Crystal; Space group; Theory; Result
Ni₃₁MnO₃₂; Pmmm; r2SCAN+U; cell volume (64 atoms) 588.8 Å³
Cd₂MgS₃; P3m1; DFT-PBEsol; "cell volume 144.2 Å³; number of formula units Z 1; volume per atom 24.03 Å³"
Na4OsN2S; P4/mmm; MACE-MPA-0 (machine-learned potential); "cell volume 137.4 Å³; number of atoms in the cell 8; volume per atom 17.18 Å³"
Zr5Si4; P41212; DFT (r2SCAN); "cell volume 666.0 Å³; number of formula units Z 4"